Simulation summary

## monoclinic VSr3Sb3 (C2/m)
PET-OMat, harmonic, on a structure that the potential relaxed and DFT didn't results
upper-to-lower edge frequency ratio of the lowest phonon band gap (machine-learning potential, 1 if no gap): 1.45
MLIP zero-point energy E_ZPE: 19.4 meV/atom
S_vib (298 K, MLIP): 327.6 J/(mol K)

## tetragonal chromium niobate (CrNbO4) (I-4m2)
a learned potential, harmonic, on a structure that the potential relaxed and DFT didn't results
upper-to-lower edge frequency ratio of the lowest phonon band gap (machine-learning potential, 1 if no gap): 1.15
MLIP zero-point energy E_ZPE: 74.0 meV/atom
S_vib (298 K, MLIP): 99.6 J/(mol K)